{"formula": "orthorhombic LaCeIr₂Ga₆", "sg": "Amm2, No. 38", "case": "(001)-plane biaxial strain: +2%", "xc": "r2SCAN meta-GGA", "maximum first-shell bond length around lanthanum [Å]": 3.409, "out-of-plane strain normal to (001) [%]": -2.320}